Simulation summary

SrAu₄Al₈Si (space group P4mm); r²SCAN; average Bader charge of Sr 1.38 e; average Bader charge of Au -3.46 e; average Bader charge of Al 1.80 e; average Bader charge of Si -1.94 e
TiCo₄Ir₃ (space group I4/mmm), external pressure of 9 GPa; PBEsol; net spin moment 0.71 μB/atom